Calculated properties

We ran DFT-PBE on Ga$_2$HgLuZr [Cmmm, no. 65] and found that its net magnetic moment μ is 0.00 μB per atom.
We ran DFT-r2SCAN on PRhY [P6$_3$/mmc, no. 194] and found that its net magnetic moment μ is 0.00 μB per atom.